Calculated properties

Calculations on AgFe(CO3)2 (space group #148) with r2SCANh yield a calculated min. direct gap of 2.28 eV and a ρ_calc of 4.37 g/cm^3.

Calculations on ZrNb2O6F2 (space group Cmm2) with HSE06 yield a calculated min. direct gap of 4.71 eV.

With HSE06, we obtain for ScAl3C3 (space group #160) a calculated min. direct gap of 2.41 eV.

With HSE06, we obtain for LuAuO2 (space group R-3m) a calculated min. direct gap of 3.54 eV, a calculated SOC-corrected band gap of 3.25 eV, a ρ_calc of 10.62 g/cm^3 and an E_compound − E_competing phases of 31 meV per atom.

With HSE06, we obtain for Ca4P2Te (space group R-3m) a calculated min. direct gap of 2.83 eV, a ρ_calc of 2.91 g/cm^3 and an E_compound − E_competing phases of 10 meV per atom.

Calculations on ZrBrCl (space group #164) with HSE06+D3 yield a calculated min. direct gap of 2.01 eV, a ρ_calc of 5.23 g/cm^3 and an E_compound − E_competing phases of 10 meV per atom.

With HSE06, we obtain for MnFeF4 (space group I41md) a calculated min. direct gap of 3.72 eV.

Calculations on ordered Mg0.8Hg0.2O (space group #166) with HSE06 yield a calculated min. direct gap of 3.18 eV.

With HSE06, we obtain for ordered NbI2.25Cl0.75 (space group #1) a calculated min. direct gap of 1.28 eV.

Calculations on AsF5 (space group P63/mmc) with r2SCAN+rVV10 yield a calculated min. direct gap of 5.93 eV.

Calculations on Cs2AgLuBr6 (space group #225) with HSE06 yield a calculated min. direct gap of 4.84 eV.

Calculations on MnNbF6 (space group #2) with r2SCAN yield a calculated min. direct gap of 0.85 eV.